{"compound": "SnTl3Zr5", "space_group": "P63/mcm, #193", "method": "DFT (r2SCAN)", "cell volume V [Å³]": 410.2, "number of atoms in the cell": 18}
{"compound": "AuBr3Cs3Rb", "space_group": "Amm2, #38", "method": "DFT (r2SCAN)", "cell volume V (16 atoms) [Å³]": 753.6}
{"compound": "Ca2NiPd", "space_group": "Fm-3m", "method": "r2SCAN+rVV10", "cell volume V [Å³]": 324.8, "number of formula units Z": 4}
{"compound": "CdGeLi2", "space_group": "P63/mmc, #194", "method": "DFT (r2SCAN)", "cell volume V (8 atoms) [Å³]": 147.8}
{"compound": "Ni2Pt3Sr", "space_group": "P6/mmm, #191", "method": "DFT (r2SCAN)", "cell volume V [Å³]": 101.4, "number of atoms in the cell": 6, "volume per atom [Å³]": 16.90}
{"compound": "NbVW", "space_group": "P-3m1, #164", "method": "r2SCAN+SOC", "cell volume V [Å³]": 93.97, "number of atoms in the cell": 6}
{"compound": "CSi6Sn", "space_group": "P-42m, #111", "method": "MACE-MPA-0 (machine-learned potential)", "cell volume V [Å³]": 150.1, "number of atoms in the cell": 8}
{"compound": "YCu", "space_group": "Cmcm", "method": "DFT (r2SCAN)", "cell volume V (8 atoms) [Å³]": 172.3, "volume per atom [Å³]": 21.53}